Calculated properties

HgMg2O3 (space group #12) by HSE06 => calculated band-gap energy 1.2 eV
In2K3RbCl6 (space group #12) by HSE06 => calculated band-gap energy 4.2 eV
Rb2O8IBr (space group #119), at 2.5 gigapascals by HSEsol => calculated band-gap energy 4.6 eV
InGaPBi (space group #156) by TASK => calculated band-gap energy 0.0 eV
ZrHf7O16 (space group #2) by HSE06 => calculated band-gap energy 5.6 eV
Cu2SnS3 (dicopper tin trisulfide) (space group #9), based on the r2SCAN crystal structure by HSE06 => calculated band-gap energy 0.6 eV
Sb4S3Se3, two-dimensional structure, ε_biax = +2% in plane by PBEsol => calculated band-gap energy 0.8 eV
Pd3Co (space group #166) by HSE06 => calculated band-gap energy 0.0 eV
CoAsTe (space group Pbca) by HSE06 => calculated band-gap energy 0.6 eV
minium (lead tetroxide) by HSE06+D3 => calculated band-gap energy 2.2 eV; vs measured: band gap 2.1 eV (diffuse reflectance spectroscopy)
V4O3F9 (space group #1) by r2SCAN+U => calculated band-gap energy 0.9 eV
Pt2Si3 (space group Pnma) by r2SCAN => calculated band-gap energy 0.0 eV